Calculated properties

Compound & Space group & System & Functional & Mean interatomic distance between palladium and its 12 nearest neighbouring atoms [Å] \\
\hline
orthorhombic Mo₂Pd₃Au₃ & Pmmm, #47 & superlattice with 1/1 periodicity & DFT-PBEsol & 2.788 \\